Simulation summary

[MACE-MPA-0 (machine-learned potential)] MgTl2N2 [R-3m]: unit cell volume (hexagonal axes) = 241.3 Å³, number of atoms in the cell = 15
[HSEsol] Cs2MgTeS [Ima2, orthorhombic]: conventional cell volume (20 atoms) = 763.8 Å³
[r²SCAN+rVV10] pilsenite (Bi4Te3) [R-3m]: cell volume V (hexagonal axes) = 727.4 Å³, number of atoms in the cell = 21
[r2SCAN] Cd2SeS [Pmc21]: unit cell volume = 216.6 Å³, number of atoms in the cell = 8, volume per atom = 27.08 Å³
[r2SCAN] Ba2HoSbO6 [Fm-3m] (remark: not the ground state): conventional cell volume = 598.6 Å³, number of formula units Z = 4
[r²SCAN+U+rVV10] CaNi(CO3)2 [R-3]: cell volume (hexagonal axes, Z = 3) = 311.7 Å³
[r2SCAN] Mg2ZnSSe2 [Imm2, orthorhombic]: volume of the conventional unit cell = 286.2 Å³, number of atoms in the cell = 12
[r2SCAN] AuInSb [P4/nmm]: cell volume V (Z = 2) = 150.4 Å³
[PBE+U] TiMn3P4O16 [Pm, monoclinic]: unit cell volume (24 atoms) = 300.0 Å³, volume per atom = 12.50 Å³
[PBEsol] Y3Ru2In [P4/mmm, tetragonal]: unit-cell volume (6 atoms) = 127.1 Å³
[vdW-DF-cx] InGa3Se3S [P3m1, trigonal]: volume of the conventional unit cell = 200.6 Å³, number of formula units Z = 1
[r2SCAN] Na2CdSn [P63/mmc, hexagonal]: volume of the unit cell = 217.6 Å³, number of atoms in the cell = 8